DFT results

Compound  Space group  Functional  Remark  Result
La2O2Te  I4/mmm  HSE06  -  cell volume 223.0 Å³; number of atoms in the cell 10
PdAu2In  P4/mmm  LAK  -  cell volume 76.02 Å³; number of formula units Z 1
Cu5ZnTi4Ta4O24  P222  r²SCAN+U  -  cell volume (38 atoms) 413.4 Å³
Cd2Be2SSe3  P3m1  TM  -  cell volume (8 atoms) 171.7 Å³; volume per atom 21.46 Å³
LiZr3O6  Cm  GGA-PBEsol  -  cell volume (Z = 2) 248.5 Å³
MnIr2Al4  R-3m  HSE12s  -  cell volume (hexagonal axes, 21 atoms) 316.1 Å³
Co2PtAl3  P4/mmm  rev-vdW-DF2  -  cell volume 74.85 Å³; number of formula units Z 1
L12 Fe3Pd  -  r²SCAN  -  cell volume 52.12 Å³; number of atoms in the cell 4
Zr4GaN3  Pm-3m  TM  -  cell volume 112.2 Å³; number of atoms in the cell 8
Hf2MgN  Cmcm  PET-OMat-S (machine-learned potential)  -  cell volume (Z = 4) 269.7 Å³; volume per atom 16.85 Å³
ScInTe2  P63/mmc  vdW-DF-cx  -  cell volume (8 atoms) 235.6 Å³
rock-salt InSe  Fm-3m  PET-OMat-S (machine-learned potential)  -  cell volume (8 atoms) 208.4 Å³
MgS5  P42  HSE06  -  cell volume (Z = 2) 530.2 Å³
Pt2NiCu3  C2/m  HSE06  -  cell volume (12 atoms) 154.6 Å³
KY2CuS4  Cmcm  r²SCAN+rVV10  -  cell volume 716.8 Å³; number of atoms in the cell 32
Zr3O3N2  Cmcm  r²SCAN  -  cell volume 458.6 Å³; number of formula units Z 4; volume per atom 14.33 Å³
Te4AsP3Cl4  P3m1  rVV10  doubtful: it relaxed to a cell whose proportions differ from the given one's by over 8%  cell volume (12 atoms) 311.9 Å³
SrHg3Ga  I4mm  GGA-PBEsol  -  cell volume 245.8 Å³; number of formula units Z 2
magnesiochromite (MgCr2O4)  -  PET-OMat-S (machine-learned potential)  not the ground state  cell volume 611.1 Å³; number of atoms in the cell 56; volume per atom 10.91 Å³
SnCdS2  P4/mmm  GGA-PBEsol  -  cell volume (Z = 1) 86.31 Å³
ScInGa2O6  R3  WC  -  cell volume (hexagonal axes) 329.6 Å³; number of atoms in the cell 30
TaRu4Au  F-43m  TM  -  cell volume (24 atoms) 366.3 Å³
WMo2Ru5  Fmm2  HSE06  -  cell volume 450.7 Å³; number of atoms in the cell 32
NbW3Co2Ni2Ge4  Pm  HSE06  -  cell volume (12 atoms) 160.5 Å³
InGaSb2  Ima2  SevenNet-0 (machine-learned potential)  -  cell volume 1065 Å³; number of formula units Z 8; volume per atom 33.28 Å³
La2SnO2Se3  Pnma  r²SCAN  -  cell volume (Z = 4) 719.0 Å³
1T-CrTe2  P-3m1  rVV10  -  cell volume (Z = 1) 80.00 Å³
MgN2Cl2  C2/m  r²SCAN+rVV10  -  cell volume (Z = 2) 211.2 Å³
PdSeS  P213  r²SCAN  -  cell volume (12 atoms) 225.4 Å³; volume per atom 18.78 Å³
LiMn2Ga  P4/mmm  r²SCAN  -  cell volume (Z = 1) 57.76 Å³
Ba2Au  P-3m1  WC  -  cell volume 135.4 Å³; number of formula units Z 1; volume per atom 45.15 Å³
NaVWO6  Ima2  r²SCAN  -  cell volume (Z = 4) 515.5 Å³